DFT results

palladium arsenide (Pd5As3) (Cmc2_1) by r2SCAN+rVV10 -> unit cell volume 512.6 Å³, number of formula units Z 4
Au3CuSeTe (R3m) by HSE06+D3 -> unit cell volume (hexagonal axes) 439.6 Å³, number of formula units Z 3, volume per atom 24.42 Å³
CdO6SeTi (P-31c) by r²SCAN -> unit cell volume (Z = 2) 208.5 Å³
scheelite-type NaO4Tc (I4_1/a) by r²SCAN -> cell volume 328.1 Å³, number of atoms in the cell 24
W2NCl8 (P-1) by r2SCAN+U+rVV10 -> conventional cell volume (11 atoms) 268.3 Å³, volume per atom 24.39 Å³
Ca-Ti-Co compound CaTiCo10 (P6/mmm) by rev-vdW-DF2 (remark: doubtful) -> unit cell volume (12 atoms) 152.7 Å³
Ta-Cu compound TaCu26 (Fm-3m) by r²SCAN -> cell volume 1268 Å³, number of formula units Z 4
Co8FeS4Se4 (I4/mmm) by GGA-PBE -> unit cell volume (Z = 2) 509.7 Å³